MoO6SbSr [P-31c, no. 163], temp. 600 K | r2SCAN+U | κ_L: 1.8 W/m·K | κ_lat without phonon-isotope scattering: 1.8 W/m·K | lattice thermal conductivity κ_L for 100 nm grains: 1.6 W/m·K | lattice thermal diffusivity (D_lat): 0.68 mm²/s | isochoric heat capacity Cv: 2.65 MJ/(m³ K) | specific-heat-weighted anharmonic phonon linewidth in percent of frequency: 7.7
Mg8Pt2Sn [C2/m] | r²SCAN | average atomic basin volume of magnesium from Bader analysis: 7.5 Å^3 | average atomic basin volume of platinum from Bader analysis: 53.0 Å^3 | average atomic basin volume of tin from Bader analysis: 53.7 Å^3
BaCu5Ga2 [Immm] | r²SCAN | E_form: 0.0 eV/atom
NaO6Sr3Ta [R-3c, no. 167] | r²SCAN | shear elastic modulus: 57.7 GPa | E-modulus: 146 GPa | negative ratio of transverse to axial strain: 0.26 | calculated density: 5.83 g/cm^3 | bulk modulus (K): 102 GPa | universal anisotropy index A^U: 0.10